DFT results

K3Sc3HfTe8 [R-3m] / r2SCAN+rVV10 / calculated least direct gap with spin-orbit coupling 0.45 eV